r2SCAN+rVV10 predicts that ordered Ge0.0625Si0.9375F4(111) surface in P-43m has a surface energy of 0.13 J m-2.
SevenNet-l3i5+D3(BJ) (machine-learned potential) predicts that BiSbAlS4I in Cm has a volume of 24.5 Å³ per atom.
r2SCAN+rVV10 with HSE06 band edges predicts that substitutional nitrogen on the oxygen site in C10H12La2O16 in P21/c (atomic position 4e: 0.03, 0.7, 0.1) has an unpaired electron number in the q = +1 state of 0.00, an unpaired electron number in the q = 0 state of 1 and an unpaired electron number in the q = -1 state of 0.00.
r2SCAN gives Li4Pt3O8 in R-3m an energy above the ground-state hull of 40 meV atom⁻¹, an E_coh of 4.36 eV/atom, a theoretical density of 7.76 g/cc and a DFT+SOC formation energy of -1.304 eV/atom.
r2SCAN predicts that BaAl2Si2 in Cmcm has a DOS at the Fermi level of 0.15 per eV per atom.
PBEsol gives ordered GeTe0.5S1.5 in C2 (+1% [010] uniaxial strain, lateral dimensions fixed) an electron effective mass of 0.57 mₑ.
r2SCAN gives Cs5Au4At in I4/m an energy above the ground-state hull of 63 meV atom⁻¹, a theoretical density of 5.37 g/cc and a DFT+SOC formation energy of -0.476 eV/atom.
r2SCAN+U predicts that SrV4O8 in C2/m has a minimum vanadium–oxygen bond distance d_min of 1.78 Å and a minimum strontium–oxygen bond distance d_min of 2.54 Å.
r2SCAN predicts that YOs2Si2 in I4/mmm has a highest phonon frequency ω_max of 418 cm-1, a DOS-weighted average phonon frequency ωav of 231 cm-1, a Debye temperature from the mean phonon frequency of 442 K, a largest phonon DOS gap of 155 cm-1, a zero-point energy (ZPE) of 42.9 meV atom⁻¹ and a specific heat at constant volume at 298 K of 0.209 J g⁻¹ K⁻¹.
HSE06 predicts that RbSeO2F in P21/m has a computed energy band gap of 5.20 eV.
r2SCAN+rVV10 predicts that Ag2PbRuBr8 in P2/m has a Vzz(Ag) of -1.70 ×10²¹ V/m², an electric field gradient asymmetry η at the silver nucleus of 0.67, a Vzz(Pb) of 15.4 ×10²¹ V/m², an electric field gradient asymmetry η at the lead nucleus of 0.21, a Vzz(Ru) of 9.23 ×10²¹ V/m² and an electric field gradient asymmetry η at the ruthenium nucleus of 0.59.
r2SCAN predicts that full-Heusler Co2MnGa has a frequency of the most intense Raman mode of 227 cm-1.
r2SCAN predicts that CuTi2O2(PO4)2(10-2) surface in P21/c (outermost layer O, subsurface O and Ti) has a site-projected magnetic moment of the outermost Cu atoms of 0.61 μ_B.
r2SCAN+rVV10 gives C12H10Br2O6 in P21/c an E_form of -0.34 eV/atom.
r2SCAN+U predicts that orthorhombic TmVO3 (temperature: 600 K) has an intragrain lattice thermal conductivity along a for a grain size of 100 nm of 2.6 W m-1 K-1, a lattice thermal conductivity along the b axis within a single 100 nm grain of 2.5 W m-1 K-1 and a phonon thermal conductivity in the c direction inside one 100 nm grain of 2.5 W m-1 K-1.
r2SCAN gives Y5Ru2Sn in I4/mcm a net spin magnetic moment including spin–orbit interaction of 0.65 μB per formula unit.